{"compound": "NiRh4Bi5", "space_group": "P63/mmc", "method": "a learned potential, harmonic, at constant volume, without any electrons' part, on a structure that the potential relaxed and DFT didn't", "harmonic heat capacity at 298 K by a learned potential [J/(mol K)]": 242}
{"compound": "La2OTe2", "space_group": "Ibam", "method": "r2SCAN+rVV10", "vibrational entropy (50 K) [J/(mol K)]": 31.0, "vibrational entropy (100 K) [J/(mol K)]": 81.0, "vibrational entropy (200 K) [J/(mol K)]": 151.0, "vibrational entropy (298 K) [J/(mol K)]": 197.0, "vibrational entropy (600 K) [J/(mol K)]": 281.5, "vibrational entropy (1000 K) [J/(mol K)]": 344.5}
{"compound": "ZrCaP2", "space_group": "#166", "method": "GGA-PBEsol", "entropy at 298.15 K [J/(mol K)]": 105.00}
{"compound": "Co3Cr4Y2C3", "space_group": "#15", "method": "r²SCAN", "energy above hull [meV/atom]": 136, "cohesive energy [eV/atom]": 5.02, "states at Fermi level [per eV per atom]": 0.53, "unenhanced Sommerfeld coefficient [mJ/(mol K²)]": 15.1, "density [g/cm³]": 6.54}
{"compound": "Lu2B4O9", "space_group": "#2", "method": "a learned potential, harmonic, on a structure that the potential relaxed and DFT didn't", "ratio of the lowest phonon gap's upper edge to its lower (1 if there is no gap) by a learned potential": 1.01, "zero-point energy by a learned potential [meV per atom]": 111.1, "vibrational entropy at 298 K by a learned potential [J/(mol K)]": 190}
{"compound": "CuBa2O2F", "space_group": "#166", "method": "r²SCAN", "vibrational entropy (50 K) [J/(mol K)]": 33.0, "vibrational entropy (100 K) [J/(mol K)]": 81.6, "vibrational entropy (200 K) [J/(mol K)]": 154.8, "vibrational entropy (298 K) [J/(mol K)]": 205.2, "vibrational entropy (600 K) [J/(mol K)]": 303.0, "vibrational entropy (1000 K) [J/(mol K)]": 378.0}
{"compound": "RhTe6I3", "space_group": "#167", "method": "r2SCAN+rVV10", "vibrational entropy (50 K) [J/(mol K)]": 98, "vibrational entropy (100 K) [J/(mol K)]": 214, "vibrational entropy (200 K) [J/(mol K)]": 368, "vibrational entropy (298 K) [J/(mol K)]": 463, "vibrational entropy (600 K) [J/(mol K)]": 635, "vibrational entropy (1000 K) [J/(mol K)]": 762}
{"compound": "FeCuGa2", "space_group": "P4/mmm", "system": "-1.2% uniaxial strain along [001]", "method": "PBEsol+DMFT", "electronic heat capacity coefficient γ [mJ/(mol K²)]": 24.752}